triclinic Er₂(SeO₃)₃ (erbium(III) selenite) (P-1); r2SCAN meta-GGA; rms displacement of O along the a axis at 298 K: 0.120 Å; rms displacement of O along the b axis at 298 K: 0.125 Å; √⟨u_c²⟩ of O at 298 K: 0.108 Å
tetragonal BiLiO₄Pd₂ (P4/nmm); r2SCAN meta-GGA; √⟨u_c²⟩ of Li at 298 K: 0.111 Å; root-mean-square displacement of lithium perpendicular to the c axis at 298 K: 0.101 Å; √⟨u_c²⟩ of Bi at 298 K: 0.078 Å; root-mean-square displacement of bismuth perpendicular to the c axis at 298 K: 0.083 Å; √⟨u_c²⟩ of Pd at 298 K: 0.082 Å; root-mean-square displacement of palladium perpendicular to the c axis at 298 K: 0.072 Å
monoclinic HfMnSe₄ (P2/m); r²SCAN+rVV10; rms displacement of Mn along the a axis at 298 K: 0.087 Å; rms displacement of Mn along the b axis at 298 K: 0.086 Å; √⟨u_c²⟩ of Mn at 298 K: 0.103 Å; rms displacement of Hf along the a axis at 298 K: 0.107 Å; rms displacement of Hf along the b axis at 298 K: 0.088 Å; √⟨u_c²⟩ of Hf at 298 K: 0.120 Å
trigonal AgP₂Se₆Y (P-31c); r²SCAN+rVV10; √⟨u_c²⟩ of Se at 298 K: 0.147 Å; root-mean-square displacement of selenium perpendicular to the c axis at 298 K: 0.133 Å
monoclinic F₇ScSr₂ (P2₁/c); r2SCAN meta-GGA; rms displacement of Sr along the a axis at 298 K: 0.093 Å; rms displacement of Sr along the b axis at 298 K: 0.083 Å; √⟨u_c²⟩ of Sr at 298 K: 0.082 Å; rms displacement of Sc along the a axis at 298 K: 0.078 Å; rms displacement of Sc along the b axis at 298 K: 0.075 Å; √⟨u_c²⟩ of Sc at 298 K: 0.076 Å
orthorhombic Lu₃O₇Ru (Amm2); r2SCAN meta-GGA; rms displacement of Lu along the a axis at 298 K: 0.063 Å; rms displacement of Lu along the b axis at 298 K: 0.067 Å; √⟨u_c²⟩ of Lu at 298 K: 0.077 Å; rms displacement of Ru along the a axis at 298 K: 0.049 Å; rms displacement of Ru along the b axis at 298 K: 0.052 Å; √⟨u_c²⟩ of Ru at 298 K: 0.065 Å
BaTe3 (P-421m); r²SCAN+rVV10; √⟨u_c²⟩ of Ba at 298 K: 0.109 Å; root-mean-square displacement of barium perpendicular to the c axis at 298 K: 0.145 Å; √⟨u_c²⟩ of Te at 298 K: 0.125 Å; root-mean-square displacement of tellurium perpendicular to the c axis at 298 K: 0.117 Å
monoclinic CuLaMgS₃ (P2₁/m); r2SCAN meta-GGA; rms displacement of La along the a axis at 298 K: 0.089 Å; rms displacement of La along the b axis at 298 K: 0.072 Å; √⟨u_c²⟩ of La at 298 K: 0.087 Å; rms displacement of Cu along the a axis at 298 K: 0.126 Å; rms displacement of Cu along the b axis at 298 K: 0.111 Å; √⟨u_c²⟩ of Cu at 298 K: 0.096 Å
Ge₂NaO₆Sc pyroxene; r2SCAN meta-GGA; rms displacement of Ge along the a axis at 298 K: 0.067 Å; rms displacement of Ge along the b axis at 298 K: 0.077 Å; √⟨u_c²⟩ of Ge at 298 K: 0.070 Å; rms displacement of O along the a axis at 298 K: 0.088 Å; rms displacement of O along the b axis at 298 K: 0.104 Å; √⟨u_c²⟩ of O at 298 K: 0.097 Å
monoclinic K₂O₇Pu₂ (C2/c); r2SCAN meta-GGA; rms displacement of O along the a axis at 298 K: 0.119 Å; rms displacement of O along the b axis at 298 K: 0.121 Å; √⟨u_c²⟩ of O at 298 K: 0.111 Å
tetragonal CdMg₆O₈Zn (P4/mmm); r2SCAN meta-GGA; √⟨u_c²⟩ of Mg at 298 K: 0.067 Å; root-mean-square displacement of magnesium perpendicular to the c axis at 298 K: 0.071 Å; √⟨u_c²⟩ of Cd at 298 K: 0.067 Å; root-mean-square displacement of cadmium perpendicular to the c axis at 298 K: 0.057 Å; √⟨u_c²⟩ of Zn at 298 K: 0.077 Å; root-mean-square displacement of zinc perpendicular to the c axis at 298 K: 0.071 Å
Zr3AlN (Cmcm); r2SCAN meta-GGA; rms displacement of N along the a axis at 298 K: 0.064 Å; rms displacement of N along the b axis at 298 K: 0.068 Å; √⟨u_c²⟩ of N at 298 K: 0.068 Å